Simulation summary

- Ag3SeF2 in Immm: r2SCAN meta-GGA unit cell volume (Z = 2) 201.1 Å³